Fe$_2$TeS$_6$ in P4$_2$/mnm, at a pressure of 5 GPa by DFT (PBEsol) => magnetization M 0.3 μ_B/atom